compound	symmetry	method	result
orthorhombic Ir₃Co₃Cr₂	No. 38	r²SCAN	smallest cobalt–cobalt separation d_min 2.52 angstrom; Cr–Ir nearest-neighbor distance 2.57 angstrom; Cr–Co nearest-neighbor distance 2.60 angstrom
orthorhombic Au₂PdY	No. 69	r²SCAN	smallest gold–gold separation d_min 2.83 angstrom; Y–Pd nearest-neighbor distance 2.83 angstrom
cubic SnNi₂Y	No. 225	r²SCAN	Ni–Sn nearest-neighbor distance 2.79 angstrom; Y–Ni nearest-neighbor distance 2.79 angstrom
tetragonal Al₉Hf₂Li	No. 123	r²SCAN	smallest aluminum–aluminum separation d_min 2.80 angstrom; Li–Al nearest-neighbor distance 2.80 angstrom; Hf–Al nearest-neighbor distance 2.86 angstrom
trigonal Li₂PtO₆H₆	No. 147	r2SCAN+rVV10	O–H nearest-neighbor distance 0.98 angstrom; Pt–O nearest-neighbor distance 2.02 angstrom; Li–O nearest-neighbor distance 2.04 angstrom
rhombohedral Mg₃Sr₂Ba₂	No. 166	r²SCAN	Sr–Mg nearest-neighbor distance 3.63 angstrom; Ba–Mg nearest-neighbor distance 3.67 angstrom
triplite-type Co₂PO₄F	No. 15	r2SCAN+U	P–O nearest-neighbor distance 1.53 angstrom; Co–F nearest-neighbor distance 2.01 angstrom; Co–O nearest-neighbor distance 2.02 angstrom
tetragonal ZnSr₂Ge₂O₇	No. 113	r²SCAN	Ge–O nearest-neighbor distance 1.72 angstrom; Zn–O nearest-neighbor distance 1.95 angstrom; Sr–O nearest-neighbor distance 2.57 angstrom
AcFe2PaO8	I-4m2	r2SCAN+U	Fe–O nearest-neighbor distance 1.70 angstrom; Pa–O nearest-neighbor distance 2.20 angstrom; Ac–O nearest-neighbor distance 2.47 angstrom
CaZrO3	Cmcm	r²SCAN	Zr–O nearest-neighbor distance 2.09 angstrom; Ca–O nearest-neighbor distance 2.29 angstrom
β-VO₅P	-	r²SCAN	P–O nearest-neighbor distance 1.53 angstrom; V–O nearest-neighbor distance 1.57 angstrom
orthorhombic Zn₄CuPdLa₂	No. 38	r²SCAN	Cu–Zn nearest-neighbor distance 2.58 angstrom; Pd–Zn nearest-neighbor distance 2.68 angstrom; La–Pd nearest-neighbor distance 2.79 angstrom; La–Cu nearest-neighbor distance 2.85 angstrom
Zr2RuPt5	Pbam	r²SCAN	Zr–Ru nearest-neighbor distance 2.77 angstrom; Zr–Pt nearest-neighbor distance 2.78 angstrom; smallest platinum–platinum separation d_min 2.81 angstrom
tetragonal Cr₂WV	No. 123	r²SCAN	V–Cr nearest-neighbor distance 2.58 angstrom; W–Cr nearest-neighbor distance 2.58 angstrom
orthorhombic Zn₅Pd₆As	No. 71	r²SCAN	Pd–Zn nearest-neighbor distance 2.58 angstrom; Pd–As nearest-neighbor distance 2.63 angstrom
orthorhombic Ba₂GeTe₄	No. 40	r2SCAN+rVV10	Ge–Te nearest-neighbor distance 2.60 angstrom; Ba–Te nearest-neighbor distance 3.37 angstrom
hexagonal Ni₁₂Mg₂Si₇	No. 174	r²SCAN	Ni–Si nearest-neighbor distance 2.21 angstrom; Mg–Si nearest-neighbor distance 2.81 angstrom
NiCoP4O12	C2/c	r2SCAN+U	P–O nearest-neighbor distance 1.47 angstrom; Ni–O nearest-neighbor distance 2.01 angstrom; Co–O nearest-neighbor distance 2.02 angstrom
monoclinic PaBaRb₂Se₄	No. 10	r2SCAN+rVV10	Pa–Se nearest-neighbor distance 2.84 angstrom; Ba–Se nearest-neighbor distance 3.21 angstrom; Rb–Se nearest-neighbor distance 3.37 angstrom
CaYNi	C2/m	r²SCAN	smallest nickel–nickel separation d_min 2.48 angstrom; Y–Ni nearest-neighbor distance 2.76 angstrom; Ca–Ni nearest-neighbor distance 2.97 angstrom
orthorhombic Na₃YC₃O₉	No. 40	r²SCAN	C–O nearest-neighbor distance 1.28 angstrom; Na–O nearest-neighbor distance 2.27 angstrom; Y–O nearest-neighbor distance 2.37 angstrom
triclinic Ra₂B₂O₅	No. 2	r²SCAN	B–O nearest-neighbor distance 1.35 angstrom; Ra–O nearest-neighbor distance 2.69 angstrom
cubic NbTiRaNaO₆	No. 216	r²SCAN	Ti–O nearest-neighbor distance 1.99 angstrom; Nb–O nearest-neighbor distance 2.01 angstrom; Na–O nearest-neighbor distance 2.83 angstrom; Ra–O nearest-neighbor distance 2.83 angstrom
tetragonal Ga₂Nb	No. 141	r²SCAN	smallest gallium–gallium separation d_min 2.60 angstrom; Nb–Ga nearest-neighbor distance 2.68 angstrom
orthorhombic Fe₃OF₅	No. 65	r2SCAN+U	Fe–O nearest-neighbor distance 1.88 angstrom; Fe–F nearest-neighbor distance 1.97 angstrom
Y4Ni3Pd	Pm	r²SCAN	smallest nickel–nickel separation d_min 2.53 angstrom; Ni–Pd nearest-neighbor distance 2.65 angstrom; Y–Ni nearest-neighbor distance 2.84 angstrom
monoclinic Rh₂Ba₅	No. 15	r²SCAN	Ba–Rh nearest-neighbor distance 3.00 angstrom
monoclinic Ga₂Pd₈Ni	No. 12	r²SCAN	Pd–Ga nearest-neighbor distance 2.49 angstrom; Ni–Pd nearest-neighbor distance 2.54 angstrom
cubic Ni₆Dy₃Si₂	No. 229	r²SCAN	Ni–Si nearest-neighbor distance 2.39 angstrom; Dy–Ni nearest-neighbor distance 2.79 angstrom
Y2AgAl8	P4/mmm	r²SCAN	Ag–Al nearest-neighbor distance 2.61 angstrom; smallest aluminum–aluminum separation d_min 2.92 angstrom; Y–Al nearest-neighbor distance 2.98 angstrom
tetragonal Am₂Fe₂O₃Se₂	No. 139	r²SCAN	Fe–O nearest-neighbor distance 1.99 angstrom; Am–O nearest-neighbor distance 2.33 angstrom; Fe–Se nearest-neighbor distance 2.70 angstrom
SiO2	P212121	r²SCAN	Si–O nearest-neighbor distance 1.60 angstrom